Calculated properties

[r2SCAN+rVV10] BaCaAs2 (space group P-6m2), at 600 K: force from third-order IFCs as % of that from second-order IFCs at classical thermal displacements = 30, percentage share of four-phonon interactions in the scattering of heat-conducting phonons = 12, 100 × κ_C/(κ_P + κ_C) = 3
[r2SCAN] La2P3N7 (space group C2/c), at 300 K: force from third-order IFCs as % of that from second-order IFCs at classical thermal displacements = 12, percentage share of four-phonon interactions in the scattering of heat-conducting phonons = 3, 100 × κ_C/(κ_P + κ_C) = 3
[r2SCAN] V4Fe2Si5 (space group No. 72), temp. 300 K: force from third-order IFCs as % of that from second-order IFCs at classical thermal displacements = 13, percentage share of four-phonon interactions in the scattering of heat-conducting phonons = 3, 100 × κ_C/(κ_P + κ_C) = 4
[r2SCAN] V3Co (space group No. 223), temp. 600 K: force from third-order IFCs as % of that from second-order IFCs at classical thermal displacements = 13, percentage share of four-phonon interactions in the scattering of heat-conducting phonons = 19, 100 × κ_C/(κ_P + κ_C) = 2
[r2SCAN] LaInPO (space group No. 166), temp. 600 K: force from third-order IFCs as % of that from second-order IFCs at classical thermal displacements = 25, percentage share of four-phonon interactions in the scattering of heat-conducting phonons = 8, 100 × κ_C/(κ_P + κ_C) = 5
[r2SCAN+rVV10] Mg2P2Se6 (space group R-3), at 600 K: force from third-order IFCs as % of that from second-order IFCs at classical thermal displacements = 23, percentage share of four-phonon interactions in the scattering of heat-conducting phonons = 14, 100 × κ_C/(κ_P + κ_C) = 6
[r2SCAN] Co3Ru (space group No. 187), temp. 600 K: force from third-order IFCs as % of that from second-order IFCs at classical thermal displacements = 24, percentage share of four-phonon interactions in the scattering of heat-conducting phonons = 22, 100 × κ_C/(κ_P + κ_C) = 7
[r2SCAN+U] Sr2CoRhO6 (space group No. 12), temp. 300 K: force from third-order IFCs as % of that from second-order IFCs at classical thermal displacements = 17, percentage share of four-phonon interactions in the scattering of heat-conducting phonons = 14, 100 × κ_C/(κ_P + κ_C) = 14
[r2SCAN+rVV10] SrCaMgAs2 (space group No. 36), temp. 600 K: force from third-order IFCs as % of that from second-order IFCs at classical thermal displacements = 24, percentage share of four-phonon interactions in the scattering of heat-conducting phonons = 14, 100 × κ_C/(κ_P + κ_C) = 13
[r2SCAN] double perovskite Ca2InOsO6, temp. 300 K: force from third-order IFCs as % of that from second-order IFCs at classical thermal displacements = 16, percentage share of four-phonon interactions in the scattering of heat-conducting phonons = 10, 100 × κ_C/(κ_P + κ_C) = 9
[r2SCAN+rVV10] ZnGaSnSb3 (space group No. 44), temp. 600 K: force from third-order IFCs as % of that from second-order IFCs at classical thermal displacements = 26, percentage share of four-phonon interactions in the scattering of heat-conducting phonons = 26, 100 × κ_C/(κ_P + κ_C) = 2
[r2SCAN] ZnSiP (space group No. 12), temp. 300 K: force from third-order IFCs as % of that from second-order IFCs at classical thermal displacements = 17, percentage share of four-phonon interactions in the scattering of heat-conducting phonons = 21, 100 × κ_C/(κ_P + κ_C) = 1
[r2SCAN+U] SrZnMn(PO4)2 (space group No. 2), temp. 600 K: force from third-order IFCs as % of that from second-order IFCs at classical thermal displacements = 19, percentage share of four-phonon interactions in the scattering of heat-conducting phonons = 16, 100 × κ_C/(κ_P + κ_C) = 40
[r2SCAN+U] Ba2V(BO3)2 (space group No. 12), temp. 600 K: force from third-order IFCs as % of that from second-order IFCs at classical thermal displacements = 20, percentage share of four-phonon interactions in the scattering of heat-conducting phonons = 29, 100 × κ_C/(κ_P + κ_C) = 27
[r2SCAN] AlCrS3 (space group Pnma), at 600 K: force from third-order IFCs as % of that from second-order IFCs at classical thermal displacements = 22, percentage share of four-phonon interactions in the scattering of heat-conducting phonons = 11, 100 × κ_C/(κ_P + κ_C) = 2
[r2SCAN] GdNbO4 (space group P2/c), at 600 K: force from third-order IFCs as % of that from second-order IFCs at classical thermal displacements = 20, percentage share of four-phonon interactions in the scattering of heat-conducting phonons = 8, 100 × κ_C/(κ_P + κ_C) = 16
[r2SCAN+U] AgFeF5 (space group No. 15), temp. 300 K: force from third-order IFCs as % of that from second-order IFCs at classical thermal displacements = 21, percentage share of four-phonon interactions in the scattering of heat-conducting phonons = 23, 100 × κ_C/(κ_P + κ_C) = 28
[r2SCAN] Nd2Cu(SO4)2(TeO3)2 (space group P-1), at 600 K: force from third-order IFCs as % of that from second-order IFCs at classical thermal displacements = 19
[r2SCAN+U] MnPtGeO6 (space group No. 163), temp. 600 K: force from third-order IFCs as % of that from second-order IFCs at classical thermal displacements = 17, percentage share of four-phonon interactions in the scattering of heat-conducting phonons = 4, 100 × κ_C/(κ_P + κ_C) = 10
[r2SCAN] half-Heusler DyNiBi, temp. 600 K: force from third-order IFCs as % of that from second-order IFCs at classical thermal displacements = 21, percentage share of four-phonon interactions in the scattering of heat-conducting phonons = 13, 100 × κ_C/(κ_P + κ_C) = 2
[r2SCAN] Ruddlesden-Popper Sr2TiO4 (space group No. 139), temp. 300 K: force from third-order IFCs as % of that from second-order IFCs at classical thermal displacements = 14, percentage share of four-phonon interactions in the scattering of heat-conducting phonons = 11, 100 × κ_C/(κ_P + κ_C) = 8
[r2SCAN] La3Ga3Al2SnO14 (space group P321), at 300 K: force from third-order IFCs as % of that from second-order IFCs at classical thermal displacements = 15, percentage share of four-phonon interactions in the scattering of heat-conducting phonons = 24, 100 × κ_C/(κ_P + κ_C) = 46
[r2SCAN+U] FeSnSbO6 (space group P42nm), at 300 K: force from third-order IFCs as % of that from second-order IFCs at classical thermal displacements = 13, percentage share of four-phonon interactions in the scattering of heat-conducting phonons = 3, 100 × κ_C/(κ_P + κ_C) = 2
[r2SCAN+rVV10] NiPtS4 (space group No. 10), temp. 300 K: force from third-order IFCs as % of that from second-order IFCs at classical thermal displacements = 14, percentage share of four-phonon interactions in the scattering of heat-conducting phonons = 5, 100 × κ_C/(κ_P + κ_C) = 0.00